compound  space group  case  functional  result
LiLa(CN2)2  P21/m  at 600 K  r²SCAN  cubic forces at classical thermal displacements percent of harmonic 22; four phonon percent of heat carrying phonons scattering 30; tunnelling percent of conductivity 27
PtMnHf₂  #123  -  r²SCAN  absorption of a small sphere in water (400 to 700 nm) 22 μm²/μm³; absorption of a small sphere in water (700 to 1350 nm) 5.8 μm²/μm³